DFT results

DFT-r2SCAN predicts that Li2SiO3 [Cmc21] has a powder SHG coefficient of 0.29 pm/V, a largest second-harmonic generation d coefficient for all-parallel polarisations of 0.67 pm/V and a Miller's ratio of 0.077 pm/V. DFT-r2SCAN gives gold tantalum telluride (Au3TaTe4) [P-43m] a powder SHG coefficient of 17.6 pm/V, a largest second-harmonic generation d coefficient for all-parallel polarisations of 24.0 pm/V, a refractive index (RI) of 3.104 and a Miller's ratio of 0.027 pm/V. DFT-r2SCAN predicts that Sr4BiAsO [I4mm] has a powder SHG coefficient of 7.29 pm/V, a largest second-harmonic generation d coefficient for all-parallel polarisations of 10.5 pm/V and a Miller's ratio of 0.028 pm/V. DFT-r2SCAN predicts that TiGaSbO6 [P42nm] has a powder SHG coefficient of 1.14 pm/V, a largest second-harmonic generation d coefficient for all-parallel polarisations of 2.79 pm/V and a Miller's ratio of 0.019 pm/V. DFT-r2SCAN predicts that Ga3Li4Si3O12Br [P-43n] has a powder SHG coefficient of 0.61 pm/V, a largest second-harmonic generation d coefficient for all-parallel polarisations of 0.84 pm/V, a refractive index (RI) of 1.603 and a Miller's ratio of 0.159 pm/V. DFT-r2SCAN gives MgZrRhAl intermetallic [F-43m] a powder SHG coefficient of 79.2 pm/V, a largest second-harmonic generation d coefficient for all-parallel polarisations of 108 pm/V, a refractive index (RI) of 4.517 and a Miller's ratio of 0.011 pm/V. DFT-r2SCAN predicts that calcium scandium gallium sulfide (Ca2ScGaS5) [Cmc21] has a powder SHG coefficient of 5.20 pm/V, a largest second-harmonic generation d coefficient for all-parallel polarisations of 7.71 pm/V and a Miller's ratio of 0.048 pm/V. DFT-r2SCAN gives calcium tin sulfide (CaSn3S4) [Pm] a powder SHG coefficient of 157 pm/V, a largest second-harmonic generation d coefficient for all-parallel polarisations of 343 pm/V and a Miller's ratio of 0.081 pm/V.